Calculated properties

## LiAg₃O₂ [Ibam]
r²SCAN results
unit cell volume (24 atoms): 335.5 Å³

## TiPt₂Al [P4/mmm]
r²SCAN results
unit cell volume: 59.05 Å³
number of atoms in the cell: 4

## NaYCdF₆ [P3]
r2SCAN+rVV10 results
unit cell volume: 106.3 Å³
number of atoms in the cell: 9
volume per atom: 11.81 Å³

## Nb₆MnGa [Pm-3]
r²SCAN results
unit cell volume: 137.3 Å³
number of formula units Z: 1
volume per atom: 17.16 Å³

## In₇Ga₂₄VN₃₂ [P-43m]
r2SCANh results
unit cell volume (Z = 1): 778.2 Å³

## Ni₃CoPt₂ [Pm]
r²SCAN results
unit cell volume: 149.3 Å³
number of atoms in the cell: 12

## MgYHgIn [Imm2]
PET-MAD-S 1.6 (machine-learned potential) results
unit cell volume (8 atoms): 188.6 Å³

## CBr3F [Pnma]
PET-OMAD-S+D3(BJ) (machine-learned potential) results
unit cell volume (Z = 4): 482.9 Å³

## Cs₂AgNpO₆ [I4/mmm]
r²SCAN results
unit cell volume (20 atoms): 358.4 Å³

## ReTeS [F-43m]
r2SCAN+rVV10 results
unit cell volume (Z = 16): 1023 Å³
volume per atom: 21.32 Å³

## Cs₃Rb₃Au₂Ge₈ [Pmm2]
MACE-MPA-0 (machine-learned potential) results
unit cell volume: 578.5 Å³
number of formula units Z: 1

## Zn₄Te₃S [Cm]
Stillinger-Weber (force field) results
unit cell volume: 417.5 Å³
number of formula units Z: 2

## AgAuCuBi [P3m1]
GGA-PBEsol results
unit cell volume: 76.37 Å³
number of atoms in the cell: 4

## Y₃InO₆ [Ia-3]
r²SCAN results
unit cell volume (Z = 8): 1160 Å³

## WRu₁₅Si₁₆ [Fm-3m]
r²SCAN results
unit cell volume: 1595 Å³
number of formula units Z: 4
volume per atom: 12.46 Å³

## ZnInGaSe₃S [P1]
r2SCAN+rVV10 results
unit cell volume: 172.8 Å³
number of formula units Z: 1

## CsPbIClBr [Pmmm]
SevenNet-0 (machine-learned potential) results
unit cell volume: 222.6 Å³
number of atoms in the cell: 5

## SnSi3C4 [Amm2]
SevenNet-l3i5 (machine-learned potential) results
unit cell volume: 189.1 Å³
number of formula units Z: 2

## NiSbAs [Cc]
r²SCAN results
unit cell volume: 245.3 Å³
number of atoms in the cell: 12

## La₂Rh₅B₄ [Fmmm]
MACE-MPA-0 (machine-learned potential) results
unit cell volume: 637.3 Å³
number of formula units Z: 4
volume per atom: 14.49 Å³

## CrOBrCl₃ [P1]
rev-vdW-DF2 results
unit cell volume (12 atoms): 254.8 Å³

## SrGaAlTe₄ [P4/nbm]
PBEsol+D3(BJ) results
unit cell volume: 418.7 Å³
number of atoms in the cell: 14

## Pd₂CuSb [P3m1]
optB88-vdW results
unit cell volume (Z = 1): 69.99 Å³

## GaP (gallium(III) phosphide)
LDA results
unit cell volume (8 atoms): 160.5 Å³

## Ca₃Ga₁₁ [Immm]
r²SCAN results
unit cell volume (Z = 2): 549.9 Å³
volume per atom: 19.64 Å³

## Mo3Co3Ru2 [Pmm2]
HSE06 results
remark: doubtful
unit cell volume: 110.9 Å³
number of formula units Z: 1

## ScBiFe₂O₆ [R3]
GGA-PBEsol results
unit cell volume (hexagonal axes): 329.8 Å³
number of atoms in the cell: 30
volume per atom: 10.99 Å³

## ZrZnBi₂ [P2/m]
r2SCAN+rVV10 results
unit cell volume: 1914 Å³
number of formula units Z: 20

## hcp metallic lead
PET-OMat-S (machine-learned potential) results
unit cell volume (2 atoms): 64.87 Å³

## FeZnS3O8 [C2]
PBE+U results
unit cell volume (Z = 4): 818.5 Å³
volume per atom: 15.74 Å³

## AgCuHgGeS₄ [I-4]
GGA-PBEsol results
unit cell volume: 334.4 Å³
number of atoms in the cell: 16

## Ti₃Mo₂Si₃ [P6₃/mcm]
r²SCAN results
unit cell volume (16 atoms): 240.6 Å³